Simulation summary

## TiNbO<sub>4</sub> in Pc, double counting: following, bands: r2scan, kelvin: 600, wavelength: 633
r2SCAN+DMFT at 600 K with no U on the anions, paramagnetic, at long wavelengths results
long-wavelength refractive index from DMFT: 2.53

## CrTiSbO<sub>6</sub> in P4<sub>2</sub>nm
r2SCAN+DMFT at 600 K with no U on the anions, paramagnetic, at long wavelengths results
long-wavelength refractive index from DMFT: 2.357